Computed values

optPBE-vdW run on orthorhombic GaZnPdRh (space group Cmm2, No. 35) finished: unit cell volume = 115.0 Å³, number of atoms in the cell = 8
DFT (r2SCAN) run on cubic AgSeF6 (space group Fm-3m, No. 225) finished: volume of the unit cell (Z = 4) = 569.9 Å³, volume per atom = 17.81 Å³
DFT (r2SCAN) run on triclinic CuGe12Si16P3 (space group P1, No. 1) finished: volume of the conventional unit cell (Z = 1) = 661.8 Å³
DFT (r2SCAN) run on ZrCu2Ni2Ga (space group Imm2) finished: cell volume (12 atoms) = 158.3 Å³
PET-OMat-S (machine-learned potential) run on tetragonal aluminum niobate (space group P-4m2, No. 115) finished: cell volume (6 atoms) = 61.52 Å³
DFT (r2SCAN) run on tetragonal Nb2Hf2C3 (space group P4/mmm, No. 123) finished: cell volume (7 atoms) = 93.52 Å³
DFT (r2SCAN) run on tetragonal Sn2Ag2Sr (space group I4/mmm, No. 139) finished: unit cell volume (Z = 2) = 256.7 Å³
DFT (PBEsol) run on trigonal Ta2NbC2Si (space group P-3m1, No. 164) finished: volume of the unit cell (6 atoms) = 77.25 Å³